Simulation summary

r2SCAN+SOC predicts that C8H20AlN3 (P-1) has an Eg (r2SCAN+SOC) of 4.57 eV.
r2SCAN+rVV10 predicts that C9H11NO5 (P21) has an E_form of -0.39 eV/atom.